Computed values

Formula  Space group  Theory  Result
LuNbS4  P2/c  OFR2  unit cell volume (12 atoms) 247.2 Å³
Suzuki-type Li6MgCl8  -  MS2  volume of the unit cell 1063 Å³; number of formula units Z 4
AgZn2F6  C2/m  r2SCAN  volume of the unit cell (Z = 2) 226.3 Å³; volume per atom 12.57 Å³
ScFe4Si2  P4_2/mnm  PBE  unit cell volume 177.4 Å³; number of formula units Z 2
Cs4TeO5  I4  r2SCAN  unit cell volume (Z = 2) 477.0 Å³; volume per atom 23.85 Å³
ordered In0.5Ga0.5As0.25Sb0.75  P4mm  PBEsol  volume of the conventional unit cell (8 atoms) 196.1 Å³
Mg3Zr2  R-3m  PET-MAD-S 1.6 (machine-learned potential)  unit cell volume (hexagonal axes, Z = 3) 350.2 Å³
Al4N3As  P3m1  PBEsol  conventional cell volume (Z = 1) 106.3 Å³
rock salt zirconium mononitride  Fm-3m  r2SCAN  volume of the unit cell (8 atoms) 96.45 Å³
SbCl2F  P-1  r2SCAN+rVV10  unit cell volume 193.8 Å³; number of atoms in the cell 8; volume per atom 24.23 Å³
Cu2GeTeS2  Cc  r2SCAN+rVV10  cell volume V 493.9 Å³; number of atoms in the cell 24
W3Mo5N8  P-6m2  PBEsol  unit-cell volume 158.4 Å³; number of formula units Z 1